GW (G0W0@r²SCAN) run on ZrGa2F8 (space group C2/m) finished: calculated lowest direct band-gap energy E_dir = 7.232 eV
r²SCAN+rVV10 run on Sb(0001) deposited on anti-rutile-structured Ti₂N(111) (remark: this method failed its lab check) finished: work of interfacial separation per unit area = 1.36 J/m², adhesion work (no more than twice the surface energy of the metal) = 0.60 J/m², wetting angle θ = 0 °
r²SCAN+rVV10 run on Sn₄Se₃S₂ (space group C2/m) finished: average Bader volume per Sn atom = 20.9 Å3, average Bader volume per Se atom = 30.6 Å3, average Bader volume per S atom = 30.7 Å3
r²SCAN with hybrid band edges run on 4H-SiC/Hf₀.₅Y₀.₅O₁.₀₇N₀.₄₆ interface (remark: a learned potential made the glass; this method failed a lab check: barrier for electrons) finished: conduction-band offset ΔEc (Hf₀.₅Y₀.₅O₁.₀₇N₀.₄₆ minus 4H-SiC) = 0.093 eV
a model fitted to full electron-phonon transport (PBEsol, on bands fitted to HSE06's, with spin-orbit coupling) run on chalcopyrite CdGeP2 (space group I-42d) finished: peak p-type power factor (PF) = 15 μW/(cm K²)
r²SCAN+rVV10 run on cubic HoMg(100)/cubic RuSe₂(100) (remark: this method failed a lab check: work of separation) finished: interface separation energy = 3.33 J/m²
HSE06 hybrid DFT run on HgPuO₈Te₂ (space group C2/m) finished: calculated Eg^dir = 3.14 eV
r2SCAN meta-GGA run on In₂Sr (space group P6₃/mmc) finished: formation energy per atom = -0.6 eV per atom
r²SCAN+rVV10 run on C₁₂H₁₇NS (space group P2₁) finished: number of electrons in occupied 3p states per S atom = 4.0, occupied S 3p band center relative to the valence band maximum = -2.37 eV
DFT-LDA run on MAX-phase V₂CGa finished: cell volume per atom = 11 Å^3/atom
r²SCAN+rVV10 run on ordered Cs₁.₅K₀.₅NpSe₃ (space group C2/m) finished: formation energy per atom = -1.6 eV per atom
r²SCAN shifted to the HSE06 gap run on CsHgF6 (space group C2/m) finished: calculated onset–gap separation (E_onset − E_gap) = 0.08 eV, α at 589 nm (direct transitions only) = 3.1 per μm, theoretical maximum power conversion efficiency of a 0.5 μm thick solar cell from direct absorption = 16.9 %
r2SCAN meta-GGA run on Ni₂GdP₂ (space group I4/mmm) finished: net spin moment = 0.0 μB/atom
HSE06 hybrid DFT run on AlGa₂Mn₃ (space group Cmmm), sheared by +1.5% between the [010] and [001] axes finished: calculated electronic band gap = 0.0 eV
SevenNet-l3i5 (machine-learned potential) run on MAX-phase GaTa₂C, +2.4% biaxial strain parallel to (0001), zero out-of-plane strain finished: E_strained − E_unstrained = 18.42 meV per atom, mean in-plane stress σ∥ (positive = tensile) = 8.131 GPa
HSE06 hybrid DFT run on orthorhombic As₂O₅ finished: calculated electronic band gap = 3.8 eV
PBEsol+DMFT at 600 K with a fixed double counting, paramagnetic run on MnLaCaC₂ (space group Pnma), double counting: fixed, bands: pbesol, kelvin: 600 finished: gap in the paramagnetic DMFT spectral function = 0.0 eV, mass enhancement m*/m from DFT+DMFT = 1.34, γ_DMFT per f.u. = 12.8 mJ/(mol K²), largest long-lived local moment of the paramagnet along a single axis from dynamical mean-field theory = 0.44 μB, largest instantaneous local magnetic moment along one axis from DMFT = 1.86 μB
r2SCAN meta-GGA run on Ga₄Ir₃La (space group P4/mmm) finished: average Bader volume per La atom = 20.5 Å3, average Bader volume per Ir atom = 23.7 Å3, average Bader volume per Ga atom = 13.7 Å3
rVV10 run on As₂S₂Te (space group R3m) finished: cell volume per atom = 24 Å^3/atom
HSE06 hybrid DFT run on bixbyite Y₂O₃, vacancy–H defect pair (V_Y–Hᵢ) finished: (−2/−4) transition level above the valence band = 4.92 eV, (−2/−4) transition level below the conduction band = 0.74 eV
PBEsol on HSE06 bands + spin-orbit coupling run on Ga2AlP3 (space group I-4m2) finished: directionally averaged electron mobility at 300 K = 312.7 cm²/Vs, μe,ab (300 K) = 307.8 cm²/Vs, c-axis electron mobility at 300 K = 322.6 cm²/Vs, average electron mobility μe parallel to the strain plane at 300 K = 307.8 cm²/Vs, electron mobility perpendicular to the strained plane at 300 K = 322.6 cm²/Vs, 300 K hole mobility μp, avg. over crystal directions = 181.7 cm²/Vs
DFT (PBEsol) run on Hg₂Mn₂MgTe₅ (space group Imm2) (remark: not the ground state) finished: wavenumber of the lowest-lying optical phonon at the Brillouin zone centre (negative if imaginary) = 20.47 cm^-1
r2SCAN meta-GGA run on Zr2VPdN (space group P4/mmm) finished: ⟨ε2^inter⟩ (800–2500 nm) = 28
r²SCAN+rVV10 run on YNiTiS5 (space group P1) finished: maximum on-site magnetic moment = 0.70 μB, absolute DOS spin polarization at EF = 0.00 %
r²SCAN+rVV10 run on BiCa₄SbO (space group I4mm), T/K = 300 finished: a-axis κph within one 100 nm crystallite = 1.8 W/mK, grain-interior phonon thermal conductivity parallel to b at 100 nm grain size = 1.8 W/mK, single-grain lattice thermal conductivity κl (c axis, 100 nm grain) = 0.69 W/mK
r2SCAN meta-GGA run on In₃Zn₂Ba₈ (space group P2/m) finished: cell volume per atom = 41 Å^3/atom
r²SCAN+rVV10 run on PtLa₆Te₅ (space group C2/m) finished: nearest-neighbour bond length d(La–Pt) = 2.96 Å, nearest-neighbour bond length d(La–Te) = 3.22 Å
RPA+ on HSE06's orbitals run on diamond-cubic C, Cl diffusing interstitially, -1 charge state (remark: The program warned of excitonic_instability at the lowest form or on the highest hop, so an electronic state may not be the lowest; At the highest saddle the closed shell isn't the lowest electronic state; If the spin changes on the way, to 2 unpaired electrons, the barrier in r2SCAN could be as low as 2.56 eV; If the spin changes on the way, to 2 unpaired electrons, the barrier in HSE06 could be as low as 2.89 eV; HSE06's own value at that k-point differs by 0.39 eV from that with the cell's usual sampling, so the defect's levels disperse or its state differs; not checked against measurements) finished: migration energy barrier for 3D percolation = 2.89 eV
r2SCAN meta-GGA run on Sn7Ge (space group Cm), at 4 GPa finished: wavenumber of the lowest-lying optical phonon at the Brillouin zone centre (negative if imaginary) = 22.25 cm^-1
r²SCAN with HSE06 band edges run on stannite Cu2CdGeSe4 (space group I-42m), Ge on Cu's site (remark: further charges may be stable) finished: number of singly occupied orbitals in the +3 charge state = 0.00, number of singly occupied orbitals in the +2 charge state = 1, number of singly occupied orbitals in the +1 charge state = 0.00
DFT-LDA run on Ge5Se4Te (space group Immm) (remark: doubtful: it includes the strain energy of another functional's geometry) finished: formation energy per atom = -0.2 eV per atom
r2SCAN meta-GGA run on Bi₂PdTi₆ (space group P-62m) finished: net spin moment = 0.0 μB/atom